crystal, symmetry, theory, result, lab value
Mg3Sn2O7, Cmc21, DFT-r2SCAN, average electronic contribution to the dielectric constant 3.60, -
silicon dioxide, I-42d, DFT-r2SCAN, average electronic contribution to the dielectric constant 2.10; orientationally averaged static dielectric constant ε(0) 3.7; average polar optical phonon (POP) energy 104 meV; average phonon energy 71 meV, "SiO2 (phase not stated): electronic permittivity 2.3 (from n squared), static permittivity 3.9"